glassy Co0.8Hf0.2 / r2SCAN (remark: a learned potential made the glass; this method failed its lab check) / vibrational thermal conductivity at 300 K 0.60 W/(m K)
Li2NiO2, thin film exposing the (0001) face, around 10 angstroms thick, outermost lithium swapped out for sodium / OFR2 / theoretical band gap 0.00 eV
ScTiS (space group P4/nmm, tetragonal) / r2SCAN / colour CIELAB (L*) 69 / colour CIELAB (a*) 0.00 / colour CIELAB (b*) -1 / colour CIELAB (C*) 1
(CH3NH3)2AgInBr6 (space group P-3, trigonal) / r2SCAN+rVV10 / volume 14.7 Å³/atom